DFT results

When La₂Pt₃AuSn₄ in No. 115 is calculated with DFT-r2SCAN, the plasma frequency is 4.68 eV, the rms Fermi velocity is 6.96 ×10⁵ m/s, the resistivity times mean free path is 16.0 ×10⁻¹⁶ Ω m², the lowest plasma frequency is 3.86 eV, the highest plasma frequency is 5.04 eV and the resistivity times mean free path along best axis is 13.9 ×10⁻¹⁶ Ω m². We ran DFT-r2SCAN on NbVPt₂ in No. 123 and found that its plasma frequency is 5.82 eV, its rms Fermi velocity is 6.06 ×10⁵ m/s, its resistivity times mean free path is 9.26 ×10⁻¹⁶ Ω m², its lowest plasma frequency is 5.80 eV, its highest plasma frequency is 5.83 eV and its resistivity times mean free path along best axis is 8.88 ×10⁻¹⁶ Ω m². We ran DFT-r2SCAN on Sc₂Ni₂Cu in No. 71 and found that its plasma frequency is 3.49 eV, its rms Fermi velocity is 3.46 ×10⁵ m/s, its resistivity times mean free path is 15.4 ×10⁻¹⁶ Ω m², its lowest plasma frequency is 2.56 eV, its highest plasma frequency is 4.64 eV and its resistivity times mean free path along best axis is 9.67 ×10⁻¹⁶ Ω m². When VMoAs4 in Cm is calculated with DFT-r2SCAN, the plasma frequency is 2.42 eV, the rms Fermi velocity is 3.74 ×10⁵ m/s, the resistivity times mean free path is 32.9 ×10⁻¹⁶ Ω m², the lowest plasma frequency is 1.85 eV, the highest plasma frequency is 3.16 eV and the resistivity times mean free path along best axis is 21.0 ×10⁻¹⁶ Ω m². When ordered Ta₀.₅Nb₀.₅Mn₂ in No. 164 is calculated with DFT-r2SCAN, the plasma frequency is 2.00 eV, the rms Fermi velocity is 1.73 ×10⁵ m/s, the resistivity times mean free path is 23.5 ×10⁻¹⁶ Ω m², the lowest plasma frequency is 1.83 eV, the highest plasma frequency is 2.29 eV and the resistivity times mean free path along best axis is 18.0 ×10⁻¹⁶ Ω m². We ran DFT-r2SCAN on MgNiIr2 in Cm and found that its plasma frequency is 4.44 eV, its rms Fermi velocity is 4.21 ×10⁵ m/s, its resistivity times mean free path is 11.3 ×10⁻¹⁶ Ω m², its lowest plasma frequency is 3.29 eV, its highest plasma frequency is 5.78 eV and its resistivity times mean free path along best axis is 7.36 ×10⁻¹⁶ Ω m². We ran DFT-r2SCAN on EuAgScS₃ in No. 12 and found that its plasma frequency is 0.56 eV, its rms Fermi velocity is 1.05 ×10⁵ m/s, its resistivity times mean free path is 291 ×10⁻¹⁶ Ω m², its lowest plasma frequency is 0.18 eV, its highest plasma frequency is 0.68 eV and its resistivity times mean free path along best axis is 173 ×10⁻¹⁶ Ω m². We ran DFT-r2SCAN on Ti₃NTe in No. 63 and found that its plasma frequency is 2.63 eV, its rms Fermi velocity is 2.27 ×10⁵ m/s, its resistivity times mean free path is 17.6 ×10⁻¹⁶ Ω m², its lowest plasma frequency is 1.72 eV, its highest plasma frequency is 3.08 eV and its resistivity times mean free path along best axis is 12.7 ×10⁻¹⁶ Ω m². When Ta₂BC in No. 63 is calculated with DFT-r2SCAN, the plasma frequency is 5.10 eV, the rms Fermi velocity is 6.02 ×10⁵ m/s, the resistivity times mean free path is 12.6 ×10⁻¹⁶ Ω m², the lowest plasma frequency is 4.94 eV, the highest plasma frequency is 5.30 eV and the resistivity times mean free path along best axis is 12.3 ×10⁻¹⁶ Ω m². We ran DFT-r2SCAN on ScCo₄Al₈ in No. 139 and found that its plasma frequency is 2.87 eV, its rms Fermi velocity is 2.87 ×10⁵ m/s, its resistivity times mean free path is 18.7 ×10⁻¹⁶ Ω m², its lowest plasma frequency is 2.67 eV, its highest plasma frequency is 2.97 eV and its resistivity times mean free path along best axis is 18.0 ×10⁻¹⁶ Ω m². We ran DFT-r2SCAN on SrPb2OsO6 in P21/c and found that its plasma frequency is 1.20 eV, its rms Fermi velocity is 1.89 ×10⁵ m/s, its resistivity times mean free path is 69.9 ×10⁻¹⁶ Ω m², its lowest plasma frequency is 1.02 eV, its highest plasma frequency is 1.35 eV and its resistivity times mean free path along best axis is 59.5 ×10⁻¹⁶ Ω m². When Y2Ir4CuSi3 in P-4m2 is calculated with DFT-r2SCAN, the plasma frequency is 3.42 eV, the rms Fermi velocity is 3.76 ×10⁵ m/s, the resistivity times mean free path is 17.6 ×10⁻¹⁶ Ω m², the lowest plasma frequency is 2.27 eV, the highest plasma frequency is 3.87 eV and the resistivity times mean free path along best axis is 14.0 ×10⁻¹⁶ Ω m².